Crystal & Space group & Case & Method & Strain energy Es [meV atom⁻¹] & Average in-plane stress (tensile positive) [GPa] \\
\hline
monoclinic Cu₂SiSe₃ & P2₁/c & (001)-plane biaxial strain: -0.75% & PET-MAD-S 1.6 (machine-learned potential) & 0.680 & -0.658 \\
hexagonal Gd₂O₃ & P-3m1 & (10-10)-plane biaxial strain: -2.4% & rigid-ion Morse (force field) & -3.366 & 1.186 \\